First-principles data

r2SCAN meta-GGA predicts that KTaTe3 (P63/mmc) has a magnetic moment per atom of 0.00 Bohr magnetons per atom.
DFT (PBE) gives YAlO3 (Pnma) a magnetic moment per atom of 0.00 Bohr magnetons per atom.
r2SCAN meta-GGA gives Na2Au2Sn (Fdd2) a magnetic moment per atom of 0.00 Bohr magnetons per atom.
r2SCAN meta-GGA predicts that Al1 Cu2 Ga2 (No. 164) has a magnetic moment per atom of 0.00 Bohr magnetons per atom.
r2SCAN meta-GGA predicts that In3 Nb1 O6 (No. 149) has a magnetic moment per atom of 0.00 Bohr magnetons per atom.
r2SCAN meta-GGA gives ordered Cs₀.₅K₀.₅Sn (No. 86) a magnetic moment per atom of 0.00 Bohr magnetons per atom.
r2SCAN+rVV10 gives Ag1 Lu1 S2 (No. 109) a magnetic moment per atom of 0.00 Bohr magnetons per atom.
DFT (PBE) gives K2 O12 P4 Sr1 (No. 82) a magnetic moment per atom of 0.00 Bohr magnetons per atom.
r2SCAN meta-GGA predicts that Ag3 Ga8 Y3 (No. 71) has a magnetic moment per atom of 0.00 Bohr magnetons per atom.
r2SCAN meta-GGA predicts that Ge1 Rh1 Sc1 (No. 189) has a magnetic moment per atom of 0.00 Bohr magnetons per atom.
HSE06 hybrid DFT predicts that Tl4WO5 (I4) has a magnetic moment per atom of 0.00 Bohr magnetons per atom.
r2SCAN+rVV10 gives Bi2 Br2 O4 Te1 (No. 139) a magnetic moment per atom of 0.00 Bohr magnetons per atom.